DFT results

Cs3P7 [P41, No. 76]; HSE06 hybrid DFT; cell volume V: 1436 Å³; number of formula units Z: 4
PbCd3Se3S [Cm, No. 8]; HSE06 hybrid DFT; cell volume V: 469.4 Å³; number of formula units Z: 2
Pu2Br2Cl3 [C2/m, No. 12]; r²SCAN+U; cell volume V: 379.4 Å³; number of formula units Z: 2
Sr2LuIn3O8 [R-3m, No. 166]; DFT (PBEsol); cell volume V (hexagonal axes, Z = 3): 640.7 Å³
Cs2Hg6S7 [P42nm, No. 102]; HSE06+D3; cell volume V (30 atoms): 796.8 Å³; volume per atom: 26.56 Å³
Cd2AsCl [P3m1, No. 156]; DFT (PBEsol); cell volume V (4 atoms): 113.8 Å³; volume per atom: 28.46 Å³
BaCaTe2 [P4/mmm, No. 123]; PET-OMat-S+D3(BJ) (machine-learned potential); cell volume V: 150.3 Å³; number of formula units Z: 1; volume per atom: 37.57 Å³
ZrV4W [F-43m, No. 216]; OFR2; cell volume V: 359.4 Å³; number of atoms in the cell: 24
Pt [Fm-3m, No. 225]; EAM (force field); cell volume V (4 atoms): 62.84 Å³; volume per atom: 15.71 Å³
ZnNi2Co2O5 [R-3m, No. 166]; r²SCAN+U; cell volume V (hexagonal axes, Z = 3): 284.1 Å³
Cs2CaCl2IBr [Cmcm, No. 63]; HSE06 hybrid DFT; cell volume V (Z = 4): 1130 Å³
Ga2Al4P3Sb3 [P-4m2, No. 115]; AM05; cell volume V (Z = 1): 293.9 Å³
Mg2Hg4STe5 [P3m1, No. 156]; DFT-LDA; cell volume V (Z = 1): 382.5 Å³
Ni3In2Se2 shandite; HSE06 hybrid DFT; cell volume V (hexagonal axes, 21 atoms): 361.3 Å³
Li2MnOS [P4/mmm, No. 123]; r2SCAN meta-GGA; cell volume V: 60.35 Å³; number of atoms in the cell: 5
NaInMoF6 [P312, No. 149]; DFT (PBEsol); cell volume V: 157.5 Å³; number of formula units Z: 1
Cu3MoAs2 [P-4m2]; DFT (PBEsol); cell volume V: 86.00 Å³; number of formula units Z: 1
Zr3GeO8 [Pmmm, No. 47]; r2SCAN meta-GGA; cell volume V: 145.1 Å³; number of atoms in the cell: 12
SrAg6Si2 [P4/mmm, No. 123]; r2SCAN meta-GGA; cell volume V (9 atoms): 170.6 Å³
NaCaAs [P4/nmm, No. 129]; r²SCAN+rVV10; cell volume V (6 atoms): 177.7 Å³
antiperovskite Sc3InN; r²SCAN+rVV10; cell volume V: 87.66 Å³; number of atoms in the cell: 5
La2NiSe4 [Fmmm, No. 69]; DFT (PBEsol); cell volume V (Z = 4): 652.3 Å³
CH2N4 [P1]; rev-vdW-DF2; cell volume V (Z = 1): 71.59 Å³
Hf3V3C4 [P3m1]; r2SCAN meta-GGA; cell volume V: 127.6 Å³; number of atoms in the cell: 10
half-Heusler ScPdSb [F-43m]; PW91; cell volume V (Z = 4): 260.1 Å³
Ba2Lu2O5 [Ima2, No. 46]; r2SCAN meta-GGA; cell volume V (36 atoms): 645.5 Å³
Hf2MoO4(PO4)2 [Pbcn, No. 60]; r2SCAN meta-GGA; cell volume V (Z = 4): 1055 Å³
YSn2 [Cmcm, No. 63]; r2SCAN meta-GGA; cell volume V (Z = 4): 316.5 Å³
PbGe4 [R3m, No. 160]; PET-OMat-S (machine-learned potential); cell volume V (hexagonal axes): 830.5 Å³; number of atoms in the cell: 30
ZrVC [Cmmm, No. 65]; PET-MAD-S 1.6 (machine-learned potential); cell volume V: 167.3 Å³; number of formula units Z: 4; volume per atom: 13.94 Å³
BiSbTe3 [C2, No. 5]; PET-OMAD-S (machine-learned potential); cell volume V (20 atoms): 636.4 Å³
CuCoSc2O5 [P3m1, No. 156]; r²SCAN+U+rVV10; cell volume V (Z = 1): 104.8 Å³